Cd(OH)₂ in Pmn2₁ was studied in r²SCAN+D3, where its cell volume V (Z = 2) equals 96.70 Å³.
TaNb₃C₂ in Pmn2₁ was studied in DFT-PBEsol, where its cell volume V equals 164.6 Å³ and its number of formula units Z equals 2.
Within DFT (r2SCAN), AgYF₄ in P3 is found to have a cell volume V (18 atoms) of 231.3 Å³.
Within r²SCAN+D4, AgAlS₂ in Pna2₁ is found to have a cell volume V of 336.7 Å³ and a number of atoms in the cell of 16.
Within DFT (LDA), PbSnBr4 in R-3m is found to have a cell volume V (hexagonal axes) of 574.3 Å³ and a number of formula units Z of 3.
Within DFT (r2SCAN), RbHg₃ in P6₃/mmc is found to have a cell volume V (Z = 2) of 266.6 Å³.
Within DFT-PBEsol, Zn2NF in Fd-3m is found to have a cell volume V (64 atoms) of 699.2 Å³ and a volume per atom of 10.93 Å³.
Within DFT (LDA), Sb₄S₃Te₃ in Immm is found to have a cell volume V of 512.3 Å³, a number of formula units Z of 2 and a volume per atom of 25.61 Å³.
Within PET-MAD-S 1.6 (machine-learned potential), Y6Zn2AlIn3 in I4mm is found to have a cell volume V of 594.7 Å³ and a number of atoms in the cell of 24.
Within r²SCAN+rVV10, CsKEu₂I₆ in Amm2 is found to have a cell volume V of 947.6 Å³ and a number of atoms in the cell of 20.
Within MACE-MPA-0 (machine-learned potential), PdSe in Fm-3m is found to have a cell volume V of 150.2 Å³ and a number of atoms in the cell of 8.
Within DFT-PBEsol, NbRh₄Al₅ in P4/mmm is found to have a cell volume V of 137.8 Å³ and a number of formula units Z of 1.
Within hybrid DFT (HSE06), InNbO₄ in F-43m is found to have a cell volume V (24 atoms) of 699.3 Å³ and a volume per atom of 29.14 Å³.
DyTaON2 in Pna21 was studied in DFT (r2SCAN), where its cell volume V (20 atoms) equals 246.0 Å³.
Within r²SCAN+U, Li₂VO₃ in Cmcm is found to have a cell volume V of 240.0 Å³ and a number of atoms in the cell of 24.
Within PET-OMat-S (machine-learned potential), Sr₂ZnAsBi in Cmc2₁ is found to have a cell volume V of 635.5 Å³, a number of formula units Z of 4 and a volume per atom of 31.77 Å³.
Mn₃HgB in Pm-3m was studied in DFT (r2SCAN), where its cell volume V equals 70.20 Å³, its number of formula units Z equals 1 and its volume per atom equals 14.04 Å³.
Within TM, LaIrH₆ in R-3m is found to have a cell volume V (hexagonal axes, Z = 3) of 217.1 Å³.
Within DFT-PBEsol, Cd₄Se₂STe in Cm is found to have a cell volume V (16 atoms) of 460.1 Å³.
NaBa₄CuC₂O₁₀ in I-42m was studied in r²SCAN+D3(BJ)+SOC, where its cell volume V (Z = 2) equals 516.8 Å³.
Within DFT (r2SCAN), Pr₂GeAs in Cmcm is found to have a cell volume V of 437.9 Å³, a number of formula units Z of 4 and a volume per atom of 27.37 Å³.
Within OFR2, C15 ZrCr₂ in Fd-3m is found to have a cell volume V (24 atoms) of 355.4 Å³.
Within GFN1-xTB (tight binding), SnSi₄C₅ in R3m is found to have a cell volume V (hexagonal axes) of 349.8 Å³, a number of formula units Z of 3 and a volume per atom of 11.66 Å³.
Within DFT-PBEsol, In₃Cu₅O₄ in C2/m is found to have a cell volume V (Z = 2) of 378.8 Å³.